## hexagonal ordered Sn₀.₅Ge₀.₅ (No. 186)
r2SCAN meta-GGA results
volume of the unit cell (4 atoms): 114.4 Å³

## cubic rhenium (No. 225)
r2SCAN+rVV10 results
volume of the unit cell: 58.80 Å³
number of atoms in the cell: 4

## orthorhombic NbV₂Si₆ (No. 21)
DFT (PBEsol) results
unit cell volume: 238.0 Å³
number of atoms in the cell: 18
volume per atom: 13.22 Å³

## BiIn3Te2 (I4/mmm)
r2SCAN meta-GGA results
cell volume V: 364.8 Å³
number of atoms in the cell: 12
volume per atom: 30.40 Å³

## tetragonal UNi₁₀Si₂ (No. 129)
r2SCAN meta-GGA results
unit-cell volume: 303.2 Å³
number of formula units Z: 2
volume per atom: 11.66 Å³

## Ir2VO7 (P21/c)
r2SCAN+rVV10 results
volume of the conventional unit cell (Z = 8): 899.2 Å³

## hexagonal Hf₃Ru₃As₂P (No. 174)
DFT (PBEsol) results
unit cell volume (9 atoms): 139.5 Å³

## Cr2Rh3Zn (P4/mmm)
r2SCAN meta-GGA results
volume of the unit cell: 81.30 Å³
number of atoms in the cell: 6